Simulation summary

## tetragonal ZrMo (space group P4/nmm)
r2SCAN meta-GGA results
energy above the convex hull: 111 meV atom⁻¹
atomization energy per atom: 5.65 eV/atom
density of states at the Fermi energy: 0.90 per eV per atom
Sommerfeld constant without mass enhancement: 4.22 mJ/(mol K²)
density: 8.19 g/cm3

## La2RuSi (space group Amm2)
r2SCAN meta-GGA results
energy above the convex hull: 101 meV atom⁻¹
atomization energy per atom: 5.27 eV/atom
density of states at the Fermi energy: 0.55 per eV per atom
Sommerfeld constant without mass enhancement: 5.16 mJ/(mol K²)
density: 6.70 g/cm3

## monoclinic ScRuGa₂ (space group P2₁/m)
r2SCAN meta-GGA results
energy above the convex hull: 24 meV atom⁻¹
atomization energy per atom: 4.61 eV/atom
density of states at the Fermi energy: 0.42 per eV per atom
Sommerfeld constant without mass enhancement: 3.92 mJ/(mol K²)
density: 7.24 g/cm3

## monoclinic Pt₂RhS₆ (space group C2/m)
r2SCAN+rVV10 results
energy above the convex hull: 82 meV atom⁻¹
atomization energy per atom: 4.47 eV/atom
density of states at the Fermi energy: 0.36 per eV per atom
Sommerfeld constant without mass enhancement: 7.56 mJ/(mol K²)
density: 6.68 g/cm3
SOC-corrected formation energy: -0.414 eV/atom

## tetragonal PdPtSb (space group P4/nmm)
r2SCAN meta-GGA results
energy above the convex hull: 99 meV atom⁻¹
atomization energy per atom: 4.42 eV/atom
density of states at the Fermi energy: 0.69 per eV per atom
Sommerfeld constant without mass enhancement: 4.86 mJ/(mol K²)
density: 12.86 g/cm3
SOC-corrected formation energy: -0.287 eV/atom

## orthorhombic Sc₃Pt₄Al₄ (space group Immm)
r2SCAN meta-GGA results
energy above the convex hull: 87 meV atom⁻¹
atomization energy per atom: 5.60 eV/atom
density of states at the Fermi energy: 0.59 per eV per atom
Sommerfeld constant without mass enhancement: 15.3 mJ/(mol K²)
density: 8.86 g/cm3
SOC-corrected formation energy: -1.122 eV/atom

## monoclinic Zr₃AsTe₃ (space group P2₁/m)
r2SCAN+rVV10 results
energy above the convex hull: 16 meV atom⁻¹
atomization energy per atom: 5.22 eV/atom
density of states at the Fermi energy: 0.46 per eV per atom
Sommerfeld constant without mass enhancement: 7.56 mJ/(mol K²)
density: 6.69 g/cm3
SOC-corrected formation energy: -1.138 eV/atom

## tetragonal Cu₁₅Al₄Ge (space group P4/mmm)
r2SCAN meta-GGA results
energy above the convex hull: 18 meV atom⁻¹
atomization energy per atom: 3.98 eV/atom
density of states at the Fermi energy: 0.26 per eV per atom
Sommerfeld constant without mass enhancement: 12.4 mJ/(mol K²)
density: 7.76 g/cm3

## monoclinic Y₃MnCo₃ (space group C2/m)
r2SCAN meta-GGA results
energy above the convex hull: 62 meV atom⁻¹
atomization energy per atom: 4.32 eV/atom
density of states at the Fermi energy: 0.30 per eV per atom
Sommerfeld constant without mass enhancement: 4.90 mJ/(mol K²)
density: 6.02 g/cm3

## orthorhombic plutonium sesquiselenide (Pu₂Se₃) (space group Pnma)
r2SCAN+rVV10 results
energy above the convex hull: 0.0 meV atom⁻¹
atomization energy per atom: 5.03 eV/atom
density of states at the Fermi energy: 0.05 per eV per atom
Sommerfeld constant without mass enhancement: 0.60 mJ/(mol K²)
density: 9.41 g/cm3
SOC-corrected formation energy: -1.884 eV/atom

## rhombohedral In₂Ta₃S₆ (space group R32)
r2SCAN meta-GGA results
energy above the convex hull: 0.0 meV atom⁻¹
atomization energy per atom: 5.29 eV/atom
density of states at the Fermi energy: 0.24 per eV per atom
Sommerfeld constant without mass enhancement: 6.3 mJ/(mol K²)
density: 6.49 g/cm3
SOC-corrected formation energy: -1.065 eV/atom

## orthorhombic YMgZn₃ (space group Cmcm)
r2SCAN meta-GGA results
energy above the convex hull: 44 meV atom⁻¹
atomization energy per atom: 2.35 eV/atom
density of states at the Fermi energy: 0.46 per eV per atom
Sommerfeld constant without mass enhancement: 5.45 mJ/(mol K²)
density: 5.32 g/cm3

## monoclinic AuV₂Te₆ (space group C2/m)
r2SCAN+rVV10 results
energy above the convex hull: 62 meV atom⁻¹
atomization energy per atom: 3.52 eV/atom
density of states at the Fermi energy: 0.39 per eV per atom
Sommerfeld constant without mass enhancement: 8.28 mJ/(mol K²)
density: 7.42 g/cm3
SOC-corrected formation energy: -0.320 eV/atom

## LaNiGeN (space group P4/nmm)
r2SCAN meta-GGA results
energy above the convex hull: 0.0 meV atom⁻¹
atomization energy per atom: 5.29 eV/atom
density of states at the Fermi energy: 0.34 per eV per atom
Sommerfeld constant without mass enhancement: 3.16 mJ/(mol K²)
density: 7.36 g/cm3

## rhombohedral MgInAs (space group R3̄m)
r2SCAN+rVV10 results
energy above the convex hull: 134 meV atom⁻¹
atomization energy per atom: 2.89 eV/atom
density of states at the Fermi energy: 0.17 per eV per atom
Sommerfeld constant without mass enhancement: 1.20 mJ/(mol K²)
density: 4.73 g/cm3

## tetragonal Ni₅SiP (space group P4/mmm)
r2SCAN meta-GGA results
energy above the convex hull: 0.0 meV atom⁻¹
atomization energy per atom: 4.97 eV/atom
density of states at the Fermi energy: 0.60 per eV per atom
Sommerfeld constant without mass enhancement: 9.94 mJ/(mol K²)
density: 7.66 g/cm3

## rhombohedral Sn₃Bi₂Sb₆ (space group R3̄m)
r2SCAN+rVV10 results
energy above the convex hull: 22 meV atom⁻¹
atomization energy per atom: 2.92 eV/atom
density of states at the Fermi energy: 0.20 per eV per atom
Sommerfeld constant without mass enhancement: 5.1 mJ/(mol K²)
density: 7.40 g/cm3
SOC-corrected formation energy: 0.011 eV/atom

## monoclinic Ba₈Zn₂Ga (space group C2/m)
r2SCAN meta-GGA results
energy above the convex hull: 46 meV atom⁻¹
atomization energy per atom: 2.13 eV/atom
density of states at the Fermi energy: 0.94 per eV per atom
Sommerfeld constant without mass enhancement: 24.3 mJ/(mol K²)
density: 4.39 g/cm3

## tetragonal TaCo₉Al₂ (space group P4/mmm)
r2SCAN meta-GGA results
energy above the convex hull: 84 meV atom⁻¹
atomization energy per atom: 4.98 eV/atom
density of states at the Fermi energy: 0.59 per eV per atom
Sommerfeld constant without mass enhancement: 16.7 mJ/(mol K²)
density: 9.02 g/cm3
SOC-corrected formation energy: -0.174 eV/atom

## hexagonal LaIr₃Ge₂ (space group P6/mmm)
r2SCAN meta-GGA results
energy above the convex hull: 9 meV atom⁻¹
atomization energy per atom: 6.23 eV/atom
density of states at the Fermi energy: 0.22 per eV per atom
Sommerfeld constant without mass enhancement: 3.18 mJ/(mol K²)
density: 13.46 g/cm3
SOC-corrected formation energy: -0.700 eV/atom

## orthorhombic Sc₆PdAu₅ (space group Cmmm)
r2SCAN meta-GGA results
energy above the convex hull: 5 meV atom⁻¹
atomization energy per atom: 4.64 eV/atom
density of states at the Fermi energy: 0.59 per eV per atom
Sommerfeld constant without mass enhancement: 16.6 mJ/(mol K²)
density: 9.83 g/cm3
SOC-corrected formation energy: -0.893 eV/atom

## monoclinic AuAlBr₅ (space group C2/c)
r2SCAN+rVV10 results
energy above the convex hull: 60 meV atom⁻¹
atomization energy per atom: 2.86 eV/atom
density of states at the Fermi energy: 0.06 per eV per atom
Sommerfeld constant without mass enhancement: 0.91 mJ/(mol K²)
density: 4.76 g/cm3
SOC-corrected formation energy: -0.710 eV/atom

## Sr3RhIn3Sn2 (space group P-62m)
r2SCAN meta-GGA results
energy above the convex hull: 69 meV atom⁻¹
atomization energy per atom: 3.33 eV/atom
density of states at the Fermi energy: 0.70 per eV per atom
Sommerfeld constant without mass enhancement: 14.85 mJ/(mol K²)
density: 6.33 g/cm3
SOC-corrected formation energy: -0.610 eV/atom

## monoclinic NiIrBi₆ (space group C2/m)
r2SCAN+rVV10 results
energy above the convex hull: 24 meV atom⁻¹
atomization energy per atom: 3.48 eV/atom
density of states at the Fermi energy: 0.45 per eV per atom
Sommerfeld constant without mass enhancement: 8.48 mJ/(mol K²)
density: 11.24 g/cm3
SOC-corrected formation energy: 0.052 eV/atom

## hexagonal Gd₃RhAu₂In₃ (space group P6̄2m)
r2SCAN meta-GGA results
energy above the convex hull: 0.0 meV atom⁻¹
atomization energy per atom: 4.34 eV/atom
density of states at the Fermi energy: 0.56 per eV per atom
Sommerfeld constant without mass enhancement: 11.88 mJ/(mol K²)
density: 10.68 g/cm3
SOC-corrected formation energy: -0.856 eV/atom

## orthorhombic BaCrN₃ (space group Cmcm)
r2SCAN meta-GGA results
energy above the convex hull: 61 meV atom⁻¹
atomization energy per atom: 4.73 eV/atom
density of states at the Fermi energy: 0.10 per eV per atom
Sommerfeld constant without mass enhancement: 1.15 mJ/(mol K²)
density: 5.05 g/cm3

## monoclinic RhIr₂Cu (space group C2/m)
r2SCAN meta-GGA results
energy above the convex hull: 49 meV atom⁻¹
atomization energy per atom: 5.87 eV/atom
density of states at the Fermi energy: 0.72 per eV per atom
Sommerfeld constant without mass enhancement: 6.76 mJ/(mol K²)
density: 16.89 g/cm3
SOC-corrected formation energy: 0.019 eV/atom

## hexagonal Nb₅ZnSn₃ (space group P6₃/mcm)
r2SCAN meta-GGA results
energy above the convex hull: 0.0 meV atom⁻¹
atomization energy per atom: 5.03 eV/atom
density of states at the Fermi energy: 0.63 per eV per atom
Sommerfeld constant without mass enhancement: 13.32 mJ/(mol K²)
density: 8.83 g/cm3
SOC-corrected formation energy: -0.212 eV/atom

## Ti6CuC4 (space group Cmcm)
r2SCAN meta-GGA results
energy above the convex hull: 28 meV atom⁻¹
atomization energy per atom: 6.47 eV/atom
density of states at the Fermi energy: 0.37 per eV per atom
Sommerfeld constant without mass enhancement: 9.7 mJ/(mol K²)
density: 5.14 g/cm3

## monoclinic Ti₄Pt₂Ga₅ (space group P2/m)
r2SCAN meta-GGA results
energy above the convex hull: 68 meV atom⁻¹
atomization energy per atom: 4.68 eV/atom
density of states at the Fermi energy: 0.33 per eV per atom
Sommerfeld constant without mass enhancement: 8.7 mJ/(mol K²)
density: 8.89 g/cm3
SOC-corrected formation energy: -0.656 eV/atom

## tetragonal MgPt₄Zn₂Ge (space group P4/mmm)
r2SCAN meta-GGA results
energy above the convex hull: 80 meV atom⁻¹
atomization energy per atom: 4.50 eV/atom
density of states at the Fermi energy: 0.24 per eV per atom
Sommerfeld constant without mass enhancement: 4.48 mJ/(mol K²)
density: 14.22 g/cm3
SOC-corrected formation energy: -0.557 eV/atom

## YCoZn (space group C2/m)
r2SCAN meta-GGA results
energy above the convex hull: 86 meV atom⁻¹
atomization energy per atom: 3.65 eV/atom
density of states at the Fermi energy: 0.57 per eV per atom
Sommerfeld constant without mass enhancement: 4.05 mJ/(mol K²)
density: 6.55 g/cm3